First-principles data

When MgSnP2O8 [C2/m] is calculated with r2SCAN+D3(BJ), the electron band mass is 0.56 mₑ.

When Sr4OSe3 [P4/mmm] is calculated with r²SCAN, the electron band mass is 0.45 mₑ.

We ran r²SCAN on cesium tellurate [No. 62] and found that its electron band mass is 0.63 mₑ.

We ran r²SCAN on RbCuGaF6 [C2] and found that its electron band mass is 34.00 mₑ.

When YClF₂ [No. 63] is calculated with r²SCAN, the electron band mass is 1.00 mₑ.

When Y2ZnSnN4 [Pm] is calculated with HSE06, the electron band mass is 0.16 mₑ.

When indium monofluoride [No. 57] is calculated with r2SCAN+rVV10, the electron band mass is 0.32 mₑ.

When Ge₄SSe₃ [No. 6] is calculated with LDA (remark: doubtful), the electron band mass is 0.25 mₑ.